First-principles data

1. Al3AuO6 in P-1: HSE06 unit-cell volume 100.1 Å³, number of formula units Z 1
2. CsKGeCl6 in F-43m, #216: r2SCAN+rVV10 unit cell volume (36 atoms) 976.3 Å³, volume per atom 27.12 Å³
3. fcc Ru: LDA volume of the conventional unit cell 52.84 Å³, number of atoms in the cell 4, volume per atom 13.21 Å³
4. Mn2SeTe in R3m: PET-OMat-S (machine-learned potential) (remark: not the ground state) unit cell volume (hexagonal axes) 346.9 Å³, number of formula units Z 3
5. Fe5MnCoNi5 in Cm, #8: r2SCAN volume of the conventional unit cell (24 atoms) 274.2 Å³
6. Ni2Cu3Ga in Cmcm: r2SCAN conventional cell volume (24 atoms) 274.1 Å³
7. GeSc2Te4 in Fmmm, #69: SevenNet-0 (machine-learned potential) volume of the conventional unit cell 811.1 Å³, number of atoms in the cell 28
8. SrZrPd2 in P4/mmm: PET-OMAD-S (machine-learned potential) unit cell volume (4 atoms) 85.27 Å³, volume per atom 21.32 Å³
9. ScAgGe in F-43m, #216: r2SCAN+rVV10 unit cell volume (Z = 4) 238.9 Å³, volume per atom 19.91 Å³
10. V6ReO12 in R-3: PBE+U unit-cell volume (hexagonal axes) 609.3 Å³, number of atoms in the cell 57
11. Al2SnO5 in Pnnm, #58: r2SCAN unit cell volume (32 atoms) 400.0 Å³
12. CaLaIn4 in Imm2, #44: vdW-DF2 unit cell volume 374.6 Å³, number of formula units Z 2, volume per atom 31.22 Å³
13. chalcanthite (CuSO4·5H2O): rVV10 volume of the conventional unit cell (Z = 2) 362.0 Å³
14. H4GeNI3 in R3, #146: r2SCAN+rVV10 (remark: doubtful: it relaxed to a cell whose proportions differ from the given one's by over 8%) cell volume (hexagonal axes) 618.1 Å³, number of atoms in the cell 27
15. zircon-type EuVO4: HSE06+D3 unit cell volume (Z = 4) 325.4 Å³, volume per atom 13.56 Å³
16. Sr3SiO5 in P-43m, #215: PBEsol cell volume 140.7 Å³, number of formula units Z 1, volume per atom 15.64 Å³
17. Ni7Zn6Ge2 in Fd-3m: PBE cell volume 1524 Å³, number of formula units Z 8, volume per atom 12.70 Å³
18. CsRbHfO3 in Pnma, #62: r2SCAN+rVV10 cell volume (Z = 4) 480.7 Å³, volume per atom 20.03 Å³
19. rock-salt PbTe in Fm-3m: PBEsol volume of the conventional unit cell (8 atoms) 270.9 Å³
20. HfTi3C3Si in R3m, #160: PBEsol conventional cell volume (hexagonal axes, 24 atoms) 288.3 Å³
21. cubic Laves phase ScNi2: PBE conventional cell volume 331.0 Å³, number of atoms in the cell 24
22. BaSi4O9 in P-6c2: PBEsol unit cell volume 345.0 Å³, number of atoms in the cell 28
23. BiSb3Se6 in Cm, #8: LDA volume of the conventional unit cell 534.7 Å³, number of atoms in the cell 20
24. CdInBr3 in Pnma, #62: LDA cell volume V 554.6 Å³, number of formula units Z 4
25. MgNiIn in I4mm: r2SCAN volume of the unit cell (6 atoms) 99.68 Å³
26. MgTi2O4 in I4_1/a, #88: r2SCAN+U volume of the conventional unit cell (Z = 4) 314.4 Å³, volume per atom 11.23 Å³
27. Pt2GeNi in Pmn2_1, #31: PBE unit cell volume 122.3 Å³, number of atoms in the cell 8
28. Rh6Pt in C2/m: r2SCAN+rVV10 conventional cell volume 193.2 Å³, number of formula units Z 2
29. CuAgSn in R-3m, #166: r2SCAN+SOC volume of the unit cell (hexagonal axes) 346.6 Å³, number of atoms in the cell 18, volume per atom 19.26 Å³
30. KClF2 in R-3m, #166: PBEsol volume of the conventional unit cell (hexagonal axes, 12 atoms) 275.5 Å³
31. MnZnTe2 in Cm, #8: PBEsol unit cell volume 227.0 Å³, number of atoms in the cell 8
32. Ag16AuSn7Se16S8 in Pm, #6: r2SCAN+rVV10 unit cell volume 1218 Å³, number of atoms in the cell 48